First-principles data

InZn₃CuS₅ (P1) | GLLB-SC | calculated minimum direct gap minus fundamental gap from GLLB-SC: 0.00 eV